[DFT (r2SCAN)] tetragonal GaCa3 (P4_2/n, tetragonal): nearest neighbours (Ca–Ga) = 3.17 Å
[DFT (r2SCAN)] trigonal CuNi3Ba2Si2 (P3m1, trigonal): nearest neighbours (Ni–Si) = 2.36 Å, nearest neighbours (Cu–Si) = 2.39 Å, nearest neighbours (Ba–Ni) = 3.07 Å
[r²SCAN+rVV10] tetragonal PuLaO2I2 (P4mm, tetragonal): nearest neighbours (Pu–O) = 2.35 Å, nearest neighbours (La–O) = 2.38 Å, nearest neighbours (Pu–I) = 3.42 Å, nearest neighbours (La–I) = 3.45 Å
[DFT (r2SCAN)] tetragonal GaPt12Fe3 (P4/mmm, tetragonal): nearest neighbours (Fe–Pt) = 2.73 Å, nearest neighbours (Pt–Pt) = 2.74 Å, nearest neighbours (Pt–Ga) = 2.75 Å
[r²SCAN+rVV10] K3PmEr2Te6 (C2/m): nearest neighbours (Er–Te) = 3.07 Å, nearest neighbours (Pm–Te) = 3.15 Å, nearest neighbours (K–Te) = 3.44 Å
[DFT (r2SCAN)] orthorhombic ZnAu2Y6 (Immm, orthorhombic): nearest neighbours (Au–Au) = 2.81 Å, nearest neighbours (Y–Au) = 2.85 Å, nearest neighbours (Y–Zn) = 3.10 Å
[r²SCAN+rVV10] orthorhombic RhSr2As (Amm2, orthorhombic): nearest neighbours (Rh–As) = 2.47 Å, nearest neighbours (Sr–Rh) = 3.02 Å, nearest neighbours (Sr–As) = 3.03 Å
[r²SCAN+rVV10] C24H22CuN4O8 (P-1): nearest neighbours (N–Cu) = 1.95 Å